Simulation summary

BEEF-vdW run on RhSnTe2 in R-3m finished: unit cell volume (hexagonal axes) = 315.5 Å³, number of formula units Z = 3, volume per atom = 26.29 Å³